{"formula": "triclinic Pb₂B₂O₅", "sg": "P1, triclinic", "xc": "r2SCAN", "remark": "signs depend on the cell's orientation", "piezoelectric charge coefficient d31 [pC/N]": -0.9, "piezoelectric charge coefficient d32 [pC/N]": -3.2, "piezoelectric charge coefficient d33 [pC/N]": 0.5, "piezoelectric charge coefficient d34 [pC/N]": 7.2, "piezoelectric charge coefficient d35 [pC/N]": -0.8, "piezoelectric charge coefficient d36 [pC/N]": -4.6}
{"formula": "MgSc2HfO6", "sg": "R3", "xc": "r2SCAN", "remark": "signs depend on the cell's orientation", "piezoelectric charge coefficient d11 [pC/N]": 0.2, "piezoelectric charge coefficient d14 [pC/N]": 2.4, "piezoelectric charge coefficient d15 [pC/N]": -0.3, "piezoelectric charge coefficient d22 [pC/N]": 0.3, "piezoelectric charge coefficient d31 [pC/N]": -0.2, "piezoelectric charge coefficient d33 [pC/N]": -0.9}
{"formula": "Cd2SnSiAs4", "sg": "I-4", "xc": "r2SCAN+rVV10 and r2SCAN", "remark": "signs depend on the cell's orientation", "piezoelectric charge coefficient d14 [pC/N]": 3.5, "piezoelectric charge coefficient d15 [pC/N]": -0.3, "piezoelectric charge coefficient d31 [pC/N]": -0.8, "piezoelectric charge coefficient d36 [pC/N]": -1.6}
{"formula": "ZnGeAsP", "sg": "Cc", "xc": "r2SCAN", "remark": "signs depend on the cell's orientation", "piezoelectric charge coefficient d11 [pC/N]": -0.5, "piezoelectric charge coefficient d12 [pC/N]": -0.1, "piezoelectric charge coefficient d13 [pC/N]": 0.0, "piezoelectric charge coefficient d15 [pC/N]": 1.2, "piezoelectric charge coefficient d24 [pC/N]": -1.1, "piezoelectric charge coefficient d26 [pC/N]": 0.8}
{"formula": "Cs2Al2As2O7", "sg": "Imm2", "xc": "r2SCAN", "remark": "signs depend on the cell's orientation", "piezoelectric charge coefficient d15 [pC/N]": -9.2, "piezoelectric charge coefficient d24 [pC/N]": -9.1, "piezoelectric charge coefficient d31 [pC/N]": -4.6, "piezoelectric charge coefficient d32 [pC/N]": -10.8, "piezoelectric charge coefficient d33 [pC/N]": 14.9}
{"formula": "orthorhombic BaCaMgAs₂", "sg": "Cmc2₁, orthorhombic", "xc": "r2SCAN+rVV10 and r2SCAN", "remark": "signs depend on the cell's orientation", "piezoelectric charge coefficient d15 [pC/N]": 2.6, "piezoelectric charge coefficient d24 [pC/N]": 9.3, "piezoelectric charge coefficient d31 [pC/N]": -2.0, "piezoelectric charge coefficient d32 [pC/N]": 10.8, "piezoelectric charge coefficient d33 [pC/N]": -13.1}
{"formula": "monoclinic MnP₄O₁₂", "sg": "P2₁, monoclinic", "xc": "r2SCAN+U and HSE06", "remark": "signs depend on the cell's orientation", "piezoelectric charge coefficient d14 [pC/N]": 0.4, "piezoelectric charge coefficient d16 [pC/N]": 1.3, "piezoelectric charge coefficient d21 [pC/N]": -1.2, "piezoelectric charge coefficient d22 [pC/N]": 1.6, "piezoelectric charge coefficient d23 [pC/N]": 2.4, "piezoelectric charge coefficient d25 [pC/N]": 1.7}
{"formula": "BaGa2GeS6", "sg": "P1", "xc": "r2SCAN", "remark": "signs depend on the cell's orientation", "piezoelectric charge coefficient d31 [pC/N]": -1.2, "piezoelectric charge coefficient d32 [pC/N]": -1.3, "piezoelectric charge coefficient d33 [pC/N]": 7.5, "piezoelectric charge coefficient d34 [pC/N]": 13.4, "piezoelectric charge coefficient d35 [pC/N]": -7.3, "piezoelectric charge coefficient d36 [pC/N]": 8.8}
{"formula": "triclinic Bi₂MgTiO₆", "sg": "P1, triclinic", "xc": "r2SCAN", "remark": "signs depend on the cell's orientation", "piezoelectric charge coefficient d31 [pC/N]": -14.6, "piezoelectric charge coefficient d32 [pC/N]": -16.3, "piezoelectric charge coefficient d33 [pC/N]": 55.7, "piezoelectric charge coefficient d34 [pC/N]": -20.1, "piezoelectric charge coefficient d35 [pC/N]": 4.1, "piezoelectric charge coefficient d36 [pC/N]": 1.5}
{"formula": "cubic YRhTe", "sg": "F4̄3m, cubic", "xc": "r2SCAN", "remark": "signs depend on the cell's orientation", "piezoelectric charge coefficient d14 [pC/N]": 2.4}